DFT results

DFT-r2SCAN gives Zn12(NH2)12ClF11 (space group Cm) a largest longitudinal piezoelectric stress coefficient of 0.84 C/m², a largest longitudinal piezoelectric voltage coefficient of 728.5 mV m/N, a largest coupling of a longitudinal thickness vibration of 51.0 %, a largest coupling of a shear thickness vibration of 27.4 %, a largest transverse coefficient e31,f of a clamped film of 0.49 C/m² and a largest harvesting figure e31,f²/ε of 2.7 GPa.